r2SCAN, against HSE06's band edges gives the point defect Sb_Te in CuZn2GaTe4 (I-42m) an acceptor charge transition level referenced to the VBM of 0.17 eV and an ionization energy of the deepest defect level, measured from the nearer band edge of 0.17 eV.